{"compound": "chalcopyrite BeSiAs2", "space_group": "I-42d", "system": "at 300 kelvin", "method": "r²SCAN", "third- to second-order force ratio F_3/F_2 in percent at classical thermal displacements": 15, "percentage contribution of four-phonon processes to the scattering of heat-carrying phonons": 14, "tunnelling contribution as a percentage of thermal conductivity": 0.00}
{"compound": "Rb2Ni(H2P2O7)2·2H2O", "space_group": "P-1", "system": "at 300 K", "method": "r²SCAN+U", "third- to second-order force ratio F_3/F_2 in percent at classical thermal displacements": 16}
{"compound": "LaMg3As3", "space_group": "R-3", "system": "at 600 K", "method": "r²SCAN+rVV10", "third- to second-order force ratio F_3/F_2 in percent at classical thermal displacements": 27, "percentage contribution of four-phonon processes to the scattering of heat-carrying phonons": 6, "tunnelling contribution as a percentage of thermal conductivity": 9}
{"compound": "CaF2-type cobalt disilicide", "system": "at 600 kelvin", "method": "r²SCAN", "third- to second-order force ratio F_3/F_2 in percent at classical thermal displacements": 24, "percentage contribution of four-phonon processes to the scattering of heat-carrying phonons": 10, "tunnelling contribution as a percentage of thermal conductivity": 3}
{"compound": "CoInCr4Se8", "space_group": "F-43m", "system": "at 600 kelvin", "method": "r²SCAN", "third- to second-order force ratio F_3/F_2 in percent at classical thermal displacements": 27, "percentage contribution of four-phonon processes to the scattering of heat-carrying phonons": 16, "tunnelling contribution as a percentage of thermal conductivity": 23}
{"compound": "Cs2P2S6", "space_group": "Immm", "system": "at 300 K", "method": "r²SCAN+rVV10", "third- to second-order force ratio F_3/F_2 in percent at classical thermal displacements": 19, "percentage contribution of four-phonon processes to the scattering of heat-carrying phonons": 17, "tunnelling contribution as a percentage of thermal conductivity": 11}
{"compound": "Ag2CdSiTe3S", "space_group": "Cm", "system": "at 300 kelvin", "method": "r²SCAN+rVV10", "third- to second-order force ratio F_3/F_2 in percent at classical thermal displacements": 23, "percentage contribution of four-phonon processes to the scattering of heat-carrying phonons": 27, "tunnelling contribution as a percentage of thermal conductivity": 18}
{"compound": "ordered Sc0.5Al0.5N", "space_group": "Pmc21", "system": "at 600 kelvin", "method": "r²SCAN", "third- to second-order force ratio F_3/F_2 in percent at classical thermal displacements": 20, "percentage contribution of four-phonon processes to the scattering of heat-carrying phonons": 7, "tunnelling contribution as a percentage of thermal conductivity": 1}
{"compound": "ordered W0.5Mo0.5SeS", "space_group": "P3m1", "system": "at 600 kelvin", "method": "r²SCAN+rVV10", "third- to second-order force ratio F_3/F_2 in percent at classical thermal displacements": 17, "percentage contribution of four-phonon processes to the scattering of heat-carrying phonons": 5, "tunnelling contribution as a percentage of thermal conductivity": 0.00}
{"compound": "La2NI3", "space_group": "C2/m", "system": "at 300 kelvin", "method": "r²SCAN+rVV10", "third- to second-order force ratio F_3/F_2 in percent at classical thermal displacements": 17, "percentage contribution of four-phonon processes to the scattering of heat-carrying phonons": 6, "tunnelling contribution as a percentage of thermal conductivity": 8}
{"compound": "CdBeS2", "space_group": "Pmc21", "system": "at 600 kelvin", "method": "r²SCAN", "third- to second-order force ratio F_3/F_2 in percent at classical thermal displacements": 27, "percentage contribution of four-phonon processes to the scattering of heat-carrying phonons": 17, "tunnelling contribution as a percentage of thermal conductivity": 3}
{"compound": "Rb2USi4O12", "space_group": "P-1", "system": "at 300 kelvin", "method": "r²SCAN", "third- to second-order force ratio F_3/F_2 in percent at classical thermal displacements": 14}